Calculated properties

InGa2AlSb4 [C2/m]; GGA-PBEsol; θ_D from the mean sound velocity 186.1 K
Ba2HfO4 [Pbam]; r²SCAN; NN Hf–O separation 2.06 angstrom; NN Ba–O separation 2.62 angstrom
Ti4Ge3Si [P2_1/m], 600 K; r²SCAN; 3rd-order/2nd-order force ratio in percent for thermal displacements with classical statistics 19; 4ph percentage of the scattering rate of heat-carrying modes 6; coherences' conductivity κ_C as a percentage of total lattice thermal conductivity 7
YTaN2 [P6_3/mmc]; PET-OMat-S (machine-learned potential) (remark: without LO-TO splitting); ω_max(Γ) 655 cm^-1
BaAg2SnSe4 [I222], Va_Sn defect, under the most favorable growth conditions for the defect; r²SCAN+rVV10 with HSE06 band edges; formation energy E_f of the defect with charge 0 for a Fermi level at the top of the valence band 1.23 eV; formation energy E_f of the defect with charge -1 for a Fermi level at the top of the valence band 1.26 eV; formation energy E_f of the defect with charge -2 for a Fermi level at the top of the valence band 1.39 eV; formation energy E_f of the defect with charge -3 for a Fermi level at the top of the valence band 3.12 eV; formation energy E_f of the defect with charge -4 for a Fermi level at the top of the valence band 3.59 eV
niobium oxytriiodide (NbOI3) [C2]; HSE06 + SOC; intrinsic Seebeck coefficient at 900 K with DOS scattering 787 μV/K
Sr2Ir2GaSi [P4mm]; r²SCAN; Sr 4d projected DOS at the Fermi level (states/eV per Sr atom) 0.64; Ir 5d projected DOS at the Fermi level (states/eV per Ir atom) 0.27; Ga 4s projected DOS at the Fermi level (states/eV per Ga atom) 0.024; Ga 4p projected DOS at the Fermi level (states/eV per Ga atom) 0.33; Si 3p projected DOS at the Fermi level (states/eV per Si atom) 0.28
YNi2Sn2 [C2/m]; r²SCAN; shear elastic modulus 31.5 GPa; tensile modulus 85.6 GPa; Poisson's ratio σ 0.36; density 7.59 g/cm^3; bulk modulus 101 GPa; universal anisotropic index 0.85
LuV0.5Mn0.5O3 [Pnma], random alloy; r²SCAN+U; enthalpy of formation -3.12 eV per atom
FePd6 [C2/m]; r²SCAN; density 11.26 g/cm^3; energy above the lowest-energy combination of other phases 10 meV atom⁻¹; E_coh per atom 4.29 eV per atom; density of states at the Fermi energy 0.74 per eV per atom
Ti2Pt2InBi [I-42d], 300 K; r²SCAN; frequency ω at which the normalized cumulative κ_L reaches 50% 38 cm^-1; frequency ω at which the normalized cumulative κ_L reaches 90% 90 cm^-1
Ba2Ag4GeSb3 [P-4m2]; r²SCAN+rVV10; ⟨q_Bader⟩(Ba) 1.31 e; ⟨q_Bader⟩(Ag) -0.25 e; ⟨q_Bader⟩(Ge) -0.19 e; ⟨q_Bader⟩(Sb) -0.48 e
Ba2Au4Ga3Sn [P-4m2]; r²SCAN; Im ε_inter at ħω = 0.5 eV 61; Im ε_inter at ħω = 0.75 eV 49; Im ε_inter at ħω = 1 eV 32; Im ε_inter at ħω = 1.25 eV 28; Im ε_inter at ħω = 1.5 eV 25; Im ε_inter at ħω = 2 eV 20
RbCrTe2O8 [P-3]; PET-OMat-S (machine-learned potential); elastic constant C44 13.42 GPa; Poisson's ratio (Voigt–Reuss–Hill average) 0.199; longitudinal sound speed in the polycrystalline material 3.083 km s⁻¹; aggregate shear-wave velocity V_S 1.890 km s⁻¹; θ_D from the mean sound velocity 236.1 K
Cs3Fe2S4 [Pnma], at 300 K; r²SCAN+rVV10; lattice contribution to the thermal conductivity along a within one grain of size 100 nm 0.44 W/m-K; single-grain lattice thermal conductivity κ_l (b axis, 100 nm grain) 0.82 W/m-K; intragranular κ_lat along the c axis (grain size 100 nm) 0.32 W/m-K
NbIrSi [F-43m], on the lattice of NbIrGe; PET-OMat-S (machine-learned potential); G_H 85.40 GPa; E_VRH 222.6 GPa; elastic constant C11 284.5 GPa; elastic constant C12 140.4 GPa; elastic constant C44 95.71 GPa; Poisson's ratio (Voigt–Reuss–Hill average) 0.303
1L α-In2Se3 (tetrahedral In down)/Tl(0001); r²SCAN+rVV10; unrelaxed work of adhesion 0.377 J m⁻²; out-of-plane spacing between the 2D layer and the electrode 3.19 angstrom; contact work function 3.60 eV; ΔE_vac on adding the sheet 1.78 eV
BaGaSb3 [Cc]; r²SCAN+rVV10; electron effective mass at 17° from [10−1] 0.37 m_e; electron mass parallel to the b-axis 0.41 m_e; electron effective mass at 20° from [101] 0.51 m_e
SnH2I2 [C2/m]; r²SCAN+rVV10; NN H–H separation 0.75 angstrom; NN Sn–I separation 2.89 angstrom
Rb2S [Pnma], at 300 K; r²SCAN+rVV10; phonon thermal conductivity (κ_ph) 0.69 W/m-K; monoisotopic lattice thermal conductivity 0.69 W/m-K; κ_lat (grain size 100 nm) 0.61 W/m-K; lattice heat diffusivity 0.58 mm²/s; constant-volume volumetric heat capacity ρc_v 1.19 MJ/(m³ K); heat-capacity-weighted anharmonic linewidth (% of frequency) 5.5
Cd2ZnS3 [Imm2]; derived from HSE06 and from an estimate of the branch point (r²SCAN); E_BP − E_VBM (shifted) 1.778 eV
ZrNi3Ge2(10-10) slab [P6_3/mmc], 3.4 Å thin film; MACE-MPA-0 (machine-learned potential); surface energy γ 1.55 J m⁻²
C12H12NaO12Tb [C2221]; r²SCAN+rVV10; m_dh* 5.5 m_e; effective density of states for holes at room temperature 3.2e+20 per cm³; energy offset between the first and second valence bands 0.26 eV
strontium tungstate (SrWO4) [P4/nbm], Li_Sr defect; r²SCAN with HSE06 band edges; unpaired-spin count for q = +1 0.00; unpaired-spin count for q = 0 1; unpaired-spin count for q = -1 0.00